First-principles data

cubic Ti₃AlC₄ (Pm3̄m, No. 221) by r2SCAN -> plasma frequency 4.7 eV, rms Fermi velocity √⟨v_F²⟩ 0.51 ×10⁶ m/s, total DOS at the Fermi level (both spins) 0.34 per eV per atom, λ 0.42, transport electron-phonon coupling constant 0.42, energy below which phonons contribute 50% of the transport coupling constant λtr 39 meV